Computed values

r2SCAN+rVV10 predicts that C6H5Cl2NaO4S (P2_1/c, #14) has a minimum H–O interatomic distance of 0.97 Å, a minimum H–C interatomic distance of 1.08 Å, a minimum C–C interatomic distance of 1.39 Å, a minimum O–S interatomic distance of 1.45 Å, a minimum C–Cl interatomic distance of 1.72 Å and a minimum Na–O interatomic distance of 2.25 Å.
r2SCAN predicts that cubic Laves phase cerium dialuminide has a minimum Al–Al interatomic distance of 2.83 Å and a minimum Ce–Al interatomic distance of 3.31 Å.
r2SCAN+U gives KSrUCl6 (P-31c, #163) a minimum U–Cl interatomic distance of 2.78 Å, a minimum Sr–Cl interatomic distance of 2.90 Å and a minimum K–Cl interatomic distance of 3.18 Å.
r2SCAN gives FeAgZn (P4/nmm, #129) a minimum Fe–Fe interatomic distance of 2.43 Å, a minimum Fe–Zn interatomic distance of 2.58 Å and a minimum Ag–Zn interatomic distance of 2.72 Å.